First-principles data

tetragonal VLaO4 [I41/amd, no. 141] | DD-RSH-CAM with spin-orbit coupling | computed energy by which the lowest direct gap exceeds the band gap with the DD-RSH-CAM functional 0.04 eV